r²SCAN+rVV10 run on Bi2Te2Se/antimonene van der Waals heterostructure (remark: unreliable, as it has next to no gap) finished: interface binding energy = 13.09 meV/Å^2, interlayer distance d = 3.643 angstrom
r²SCAN+rVV10 run on HfSSe/PdS2 van der Waals heterostructure finished: interface binding energy = 14.8 meV/Å^2, interlayer distance d = 3.24 angstrom, interface dipole = 0.0664 eV
r²SCAN+rVV10 run on PtTeS/WSTe van der Waals heterostructure (remark: unreliable, as it has next to no gap) finished: interface binding energy = 19.38 meV/Å^2, interlayer distance d = 3.491 angstrom
r²SCAN+rVV10 run on GeSe/HfNI van der Waals heterostructure finished: interface binding energy = 17.3 meV/Å^2, interlayer distance d = 3.56 angstrom, interface dipole = 0.140 eV
r²SCAN+rVV10 run on CF/MoTe2 van der Waals heterostructure finished: interface binding energy = 14.5 meV/Å^2, interlayer distance d = 3.32 angstrom
r²SCAN+rVV10 run on WTe2/PdSe2 van der Waals heterostructure finished: interface binding energy = 16.27 meV/Å^2, interlayer distance d = 3.508 angstrom, interface dipole = -0.14 eV
r²SCAN+rVV10 run on GeBi2Te4 on phosphorene finished: interface binding energy = 17.18 meV/Å^2, interlayer distance d = 3.507 angstrom, interface dipole = -0.066 eV
r²SCAN+rVV10 run on WTeSe on WSSe finished: interface binding energy = 17.7 meV/Å^2, interlayer distance d = 3.54 angstrom, interface dipole = 0.0334 eV